Simulation summary

compound & symmetry & theory & remark & result \\
\hline
Mo2 N3 Ta1 & P$\bar{3}$m1, No. 164 & SevenNet-l3i5 (machine-learned potential) & - & unit cell volume (Z = 1) 64.15 Å³ \\
O4 Ti1 V1 & Pmma, No. 51 & MACE-MPA-0 (machine-learned potential) & - & volume of the conventional unit cell 141.0 Å³; number of atoms in the cell 12; volume per atom 11.75 Å³ \\
CsKRb2Mg4Bi4 & I4mm & HSE06 hybrid DFT & - & unit cell volume 872.5 Å³; number of atoms in the cell 24 \\
Ba2CoAs2 & C2/m & r2SCAN meta-GGA & - & volume of the unit cell (20 atoms) 597.4 Å³ \\
WGe2 & P6222 & r2SCAN meta-GGA & - & volume of the conventional unit cell 135.6 Å³; number of atoms in the cell 9 \\
Hf2 S3 & C2/m, No. 12 & mBEEF & - & volume of the conventional unit cell (20 atoms) 390.7 Å³; volume per atom 19.54 Å³ \\
S1 Sc2 Te2 & Cm, No. 8 & rev-vdW-DF2 & - & volume of the unit cell 524.9 Å³; number of atoms in the cell 20 \\
Mg3MoO6 & R-3 & r2SCAN meta-GGA & - & volume of the unit cell (hexagonal axes, 60 atoms) 649.2 Å³ \\
N4 Nb1 Ti3 & I4/mmm, No. 139 & GFN1-xTB (tight binding) & - & unit cell volume (16 atoms) 136.5 Å³ \\
SnGe3 & P3m1 & GFN1-xTB (tight binding) & - & unit cell volume (4 atoms) 104.6 Å³ \\
Ag1 Al2 Ti1 & P4/mmm, No. 123 & EAM (force field) & doubtful: it relaxed to a cell whose proportions differ from the given one's by over 8% & volume of the conventional unit cell 69.19 Å³; number of atoms in the cell 4; volume per atom 17.30 Å³ \\
U3TiSb5 & P63/mcm & r2SCAN meta-GGA & - & volume of the unit cell 461.5 Å³; number of atoms in the cell 18 \\
KOs2S6 & Fd-3m & PET-OMat-S (machine-learned potential) & - & unit cell volume 1777 Å³; number of atoms in the cell 72 \\
copper dialuminide & P2/m, No. 10 & PET-MAD-S 1.6 (machine-learned potential) & - & conventional cell volume (Z = 2) 84.54 Å³ \\
rhombohedral bismuth iodide & - & PET-OMat-S+D3(BJ) (machine-learned potential) & - & unit cell volume (hexagonal axes, 24 atoms) 1011 Å³; volume per atom 42.13 Å³ \\
Hf1 Zn4 Zr5 & P4/mmm, No. 123 & r2SCAN meta-GGA & - & unit cell volume 193.3 Å³; number of atoms in the cell 10; volume per atom 19.33 Å³ \\
Cu2 H1 P1 Te4 & P1, No. 1 & DFT-LDA & doubtful & cell volume (8 atoms) 182.6 Å³ \\
Cr1 N2 O2 Sc2 & P$\bar{6}$m2, No. 187 & MACE-MPA-0 (machine-learned potential) & - & cell volume V (Z = 1) 83.10 Å³; volume per atom 11.87 Å³ \\
F1 Mg1 P1 Sr1 & R$\bar{3}$m, No. 166 & r2SCAN meta-GGA & - & volume of the conventional unit cell (hexagonal axes, 48 atoms) 988.8 Å³ \\
Au3 Li3 Mg1 Pd1 & R$\bar{3}$m, No. 166 & r2SCAN meta-GGA & - & cell volume (hexagonal axes) 364.1 Å³; number of atoms in the cell 24 \\
Al2 As2 Ba1 Sr1 & Pm, No. 6 & DFT (PBEsol) & - & volume of the unit cell 162.1 Å³; number of atoms in the cell 6 \\
Ga1 H12 N1 Sn3 & R3m, No. 160 & HSE06+D3 & - & cell volume (hexagonal axes, Z = 3) 780.2 Å³ \\
B4 Mg1 Nb1 & Pmmm, No. 47 & r2SCAN meta-GGA & - & conventional cell volume 55.26 Å³; number of formula units Z 1; volume per atom 9.210 Å³ \\
Ag1 Ga1 Se1 Te1 & I2$_1$2$_1$2$_1$, No. 24 & r2SCAN+rVV10 & - & volume of the conventional unit cell 435.2 Å³; number of atoms in the cell 16 \\
Au1 Ta2 & P4/nmm, No. 129 & r2SCAN meta-GGA & - & unit-cell volume (6 atoms) 106.1 Å³ \\
Be4 Br1 F6 I1 & C2, No. 5 & r2SCAN meta-GGA & - & unit cell volume (24 atoms) 413.5 Å³ \\
C3 In3 Sc1 & P$\bar{6}$m2, No. 187 & DFT (PBEsol) & - & conventional cell volume 122.4 Å³; number of formula units Z 1 \\
ScAg2GaS4 & P1 & r2SCAN meta-GGA & - & cell volume V (24 atoms) 547.0 Å³ \\
Mn1 Mo1 P1 & P$\bar{6}$2m, No. 189 & r2SCAN meta-GGA & - & cell volume 114.9 Å³; number of atoms in the cell 9 \\
Mn1 Ti2 V2 & I4/mmm, No. 139 & PET-OMat-S (machine-learned potential) & - & cell volume V (Z = 2) 141.5 Å³; volume per atom 14.15 Å³ \\
Ac4Co3MoO12 & P21/c & r2SCAN+U & - & cell volume V 533.6 Å³; number of atoms in the cell 40 \\
Ge1 Si7 Sn8 & P$\bar{4}$, No. 81 & DFT (PBEsol) & - & volume of the conventional unit cell 429.1 Å³; number of atoms in the cell 16 \\